Computed values

Within PBEsol, Ca3ZnO4 (Pm-3m, no. 221) is found to have a Δn (ne − no) of 0.000.